formula, space group, case, theory, remark, substitutional energy [eV]
SbSeCl, -, "I incorporated on the Se sublattice (ISe) in a sheet, substituted fraction x = 1/10", mBEEF, doubtful: it includes the strain energy of another functional's geometry, 0.6
cubic BaLaAl2O6, "Fm-3m, #225", "Sc incorporated on the La sublattice (ScLa), substituted fraction x = 1/4", SevenNet-l3i5 (machine-learned potential), -, 1.8
tetragonal CuAl3P2Se2, "P-4m2, #115", "S incorporated on the P sublattice (SP), substituted fraction x = 1/8", DFT-PBEsol, -, 0.3
Zr5NiSb3, P63/mcm, "Ta substituting for Zr (8-fold site), 1 in 20", DFT-PBEsol, -, 1.2